First-principles data

Crystal, Symmetry, Functional, Result
Hf3Al2B4, R32, DFT (PBEsol), "cell volume V (hexagonal axes, 27 atoms) 329.8 Å³"
tetragonal In2SbBi, No. 115, PET-MAD-S 1.6+D3(BJ) (machine-learned potential), cell volume V 143.9 Å³; number of formula units Z 1; volume per atom 35.98 Å³
PbSnSeTe, P4mm, DFT (PBEsol), cell volume V (Z = 2) 240.0 Å³
triclinic PdInCl6 (palladium indium chloride), No. 2, DFT (PBEsol), cell volume V (8 atoms) 180.3 Å³